CH2O2·HF in Pnma, #62 by r2SCAN+rVV10 => m_e*[100] 4.1 m₀, m_e* along b 9.1 m₀, electron m* (∥ c) 11 m₀
selenium monosulfide (001) in P1, #1, terminated by a half-occupied layer of Se, with S, S, Se and Se beneath and, on the other side, terminated by a half-occupied layer of Se, with S, Se and Se beneath by r2SCAN+rVV10 => average surface energy of the two slab faces 0.28 J/m^2, height of occupied surface states above the valence-band maximum (VBM) 0.15 eV, azimuthally averaged mean surface stress (tensile > 0) 0.0 N/m
Cu5Ge in Cmmm, #65 by r²SCAN => interband ε_2 at 3 eV 8.2, interband ε_2 at 5 eV 7.2
Mg2YP2 in P-3m1, #164 by r²SCAN => spectral reflectance R(λ) at 450 nm 31 %, spectral reflectance R(λ) at 550 nm 20 %, spectral reflectance R(λ) at 633 nm 16 %, spectral reflectance R(λ) at 650 nm 16 %